Simulation summary

Formula, Space group, Case, Theory, Remark, Result
YAgOTe, P4/nmm, electron transport, r2SCAN with spin–orbit coupling, -, Seebeck coefficient at 300 K and a carrier concentration of 1e+18 cm⁻³ -585 uV/K; Seebeck coefficient at 300 K and a carrier concentration of 1e+19 cm⁻³ -397 uV/K; Seebeck coefficient at 300 K and a carrier concentration of 1e+20 cm⁻³ -240 uV/K; Seebeck coefficient at 300 K and a carrier concentration of 1e+21 cm⁻³ -99 uV/K
zinc scandium nitride ZnSc3N2, P6_3/mmc, -, r2SCAN, -, wavelength of the dip in R(λ) 550 nm; reflectance at the dip 25 %
sodium lead plutonium oxide NaPb2PuO6, R3, -, r2SCAN+U, -, absolute local spin moment on Pu including SOC 1.15 μB; net spin moment μ_S from a spin-orbit calculation 0.96 μB per formula unit
Sr2Nd4Y2Bi4O6Te, I4mm, -, r2SCAN, 4f moments left out, net magnetic moment μ 0.00 μB per atom
LaTaO4, Cmc21, "(100) surface, ending in LaTaO4 over LaTaO4, from the bulk band edges", HSE06, -, conduction band minimum below the vacuum level 1.88 eV
ScTiRhIr intermetallic, F-43m, -, r2SCAN, -, imaginary dielectric function ε_2 (interband only) at 0.5 eV 83; imaginary dielectric function ε_2 (interband only) at 0.75 eV 41; imaginary dielectric function ε_2 (interband only) at 1 eV 26; imaginary dielectric function ε_2 (interband only) at 1.25 eV 22; imaginary dielectric function ε_2 (interband only) at 1.5 eV 20; imaginary dielectric function ε_2 (interband only) at 2 eV 14
Ti4NiPd, P4/mmm, -, r2SCAN, -, free-carrier plasma energy without interband screening 4.09 eV; minimum unscreened ħω_p over polarizations 3.21 eV; plasmonic quality factor −ε_1/ε_2 at 633 nm 0.19; opaque-surface solar absorptance α_sol 39 %; visible light transmittance of a 10 nm film 19 %; ⟨ε_2^inter⟩ (800–2500 nm) 42
Ta3PdAu2 intermetallic, P4/mmm, -, MACE-MPA-0 (machine-learned potential), -, softest optical mode frequency at q = 0 (negative if unstable) 56.54 1/cm
C6H8CdCl2N2, P2_1/m, -, r2SCAN+rVV10, -, m_e* 0.85 mₑ
barium tantalum oxide BaTa2O6, P-31m, Mo_Ta, r2SCAN with HSE06 band edges, further charges may be stable, N_unpaired (q = +1) 0.00; N_unpaired (q = 0) 1; N_unpaired (q = -1) 0.00; N_unpaired (q = -2) 1
CsW(PO4)2, C2/m, -, r2SCAN+U, -, formation energy per atom -2.43 eV/atom
TeO2, Fdd2, "Cl on O's site, in the growth that favours it most", r2SCAN with HSE06 band edges, -, E_form (E_F at midgap) 1.50 eV
VCo3Be2, Cmcm, -, r2SCAN, -, formation energy per atom -0.20 eV/atom
bismuth indium telluride BiInTe2, R-3m, -, PET-OMAD-S (machine-learned potential), -, bulk elastic modulus 37 GPa
SrLaZnIn intermetallic, F-43m, on the lattice of CaLaZnIn, AM05, -, D(E) averaged from about 0.2 eV below to about 0.2 eV above E_F 0.795 states/eV per atom; average band velocity magnitude at E_F 2.901 10⁵ m/s
BaTe2O6, Cmcm, "interstitial H, in the growth that favours it most", r2SCAN with HSE06 band edges, further charges may be stable, charge-state +1 formation energy (E_F at the VB maximum) -1.64 eV; charge-state -1 formation energy (E_F at the VB maximum) 3.22 eV
rhombohedral RbSmO2(10-14)/cubic SrTiO3(110) interface, -, -, r2SCAN+rVV10 with HSE06 band edges, 4f levels left out, ΔE_v (film relative to the substrate) 0.922 eV; ΔE_c (film relative to the substrate) 2.47 eV
americium bromide AmBr2, Pnma, -, r2SCAN+rVV10, -, on-site magnetic moment m_Am 6.64 μB
Li4MgSeO6, C2, -, r2SCAN, -, electric field gradient V_zz at Mg 0.92 ×10²¹ V/m²; electric field gradient asymmetry η at the magnesium nucleus 0.42; Mg quadrupolar coupling magnitude 4.44 MHz; highest ν_NQR(Mg) 1.29 MHz; electric field gradient V_zz at Se -0.89 ×10²¹ V/m²; electric field gradient asymmetry η at the selenium nucleus 0.13
CdZn3Se2Te2, Cm, +2.4% biaxial strain in the (001) plane, PET-MAD-S 1.6+D3(BJ) (machine-learned potential), -, softest optical mode frequency at q = 0 (negative if unstable) 41.40 1/cm
2H-MoS2, P63/mmc, F on S's site next to Se on S's site, HSE06, F_S–Se_S(-1) has its parts in two layers; shallow levels aren't counted, most negative stable charge state -1 e
neptunium vanadium oxide NpV2O6, C2/m, -, r2SCAN+U, -, on-site magnetic moment m_Np 2.62 μB; on-site magnetic moment m_V 0.84 μB
neodymium magnesium tin oxide Nd2MgSnO6, P2_1/c, -, HSE06, -, high-frequency dielectric constant ε_∞ 3.93; refractive index 1.98; birefringence 0.043; sub-gap reflectivity R 0.109; electronic polarisability 14.9 Å³ per formula unit
MoCrNiIr, Pmmm, -, r2SCAN, -, free-carrier plasma energy without interband screening 5.34 eV; minimum unscreened ħω_p over polarizations 4.87 eV; opaque-surface solar absorptance α_sol 34 %; visible light transmittance of a 10 nm film 8 %; hyperbolic bandwidth 0.00 eV; ⟨ε_2^inter⟩ (800–2500 nm) 48